DFT results

With HSE06, we obtain for the AuGaZn2(110) surface (P4/mmm) (t_film = 4.9 Å) an average DOS within approximately ±0.2 eV of the Fermi level of 0.260 states/eV per atom.
With GGA-PBEsol, we obtain for the AlCa6Zn(100) surface (I4/mmm) (t_film = 13.2 Å) (remark: doubtful) an average DOS within approximately ±0.2 eV of the Fermi level of 0.982 states/eV per atom.
Calculations on the NiScTi(001) surface (Pnma) (t_film = 3.7 Å) with HSE06 yield an average DOS within approximately ±0.2 eV of the Fermi level of 0.688 states/eV per atom.
Calculations on AlMg2Zn (P63/mmc) with HSE06 yield an average DOS within approximately ±0.2 eV of the Fermi level of 0.277 states/eV per atom.